Simulation summary

crystal & symmetry & method & result \\
\hline
orthorhombic Zr$_{4}$TaMoC$_{2}$N$_{2}$ & Pmma, orthorhombic & r²SCAN & volume of the unit cell (Z = 2) 272.4 Å³; volume per atom 13.62 Å³ \\
monoclinic LiCoPdF$_{6}$ & C2/m, monoclinic & r²SCAN & volume of the unit cell (36 atoms) 412.2 Å³ \\
wurtzite MgSe & P63mc & GGA-PBE & volume of the unit cell 107.6 Å³; number of atoms in the cell 4 \\
triclinic ZnFeP$_{2}$O$_{7}$ & P1, triclinic & r²SCAN & volume of the unit cell (Z = 1) 122.3 Å³ \\
cubic Nb$_{3}$Mo$_{5}$ & Im-3m, cubic & SCAN+rVV10 & volume of the unit cell 259.6 Å³; number of formula units Z 2 \\
A15 Ta$_{3}$Au & Pm-3n, cubic & r²SCAN & volume of the unit cell (8 atoms) 141.7 Å³ \\
monoclinic BiSbTe$_{2}$O$_{7}$ & C2/c, monoclinic & HSE & volume of the unit cell 758.0 Å³; number of atoms in the cell 44 \\
cubic ZrAu$_{7}$ & Fm-3m, cubic & PET-OMat-S (machine-learned potential) & volume of the unit cell (Z = 4) 587.1 Å³ \\
trigonal barium disilicide & - & r2SCAN+rVV10 & volume of the unit cell 75.66 Å³; number of formula units Z 1 \\
rhombohedral SrCaP & R3m, rhombohedral & GGA-PBEsol & volume of the unit cell (hexagonal axes, Z = 3) 332.1 Å³; volume per atom 36.90 Å³ \\
cubic BaPb$_{3}$ & Pm-3m, cubic & SevenNet-0 (machine-learned potential) & volume of the unit cell (4 atoms) 136.2 Å³ \\
rhombohedral Pt$_{2}$Cu$_{3}$ & R-3m, rhombohedral & PET-OMat-S (machine-learned potential) & volume of the unit cell (hexagonal axes) 204.0 Å³; number of formula units Z 3; volume per atom 13.60 Å³ \\
orthorhombic MgCdZnSe$_{3}$ & Imm2, orthorhombic & GGA-PBEsol & volume of the unit cell (12 atoms) 306.1 Å³ \\
rhombohedral Sn$_{4}$As$_{2}$Se & R-3m, rhombohedral & r2SCAN+rVV10 & volume of the unit cell (hexagonal axes) 539.1 Å³; number of atoms in the cell 21; volume per atom 25.67 Å³ \\
CoPdNi2 & P4/mmm & r²SCAN & volume of the unit cell 47.70 Å³; number of atoms in the cell 4; volume per atom 11.92 Å³ \\
orthorhombic Sn$_{3}$Pb$_{2}$Si$_{3}$ & Amm2, orthorhombic & mBEEF & volume of the unit cell 482.2 Å³; number of formula units Z 2 \\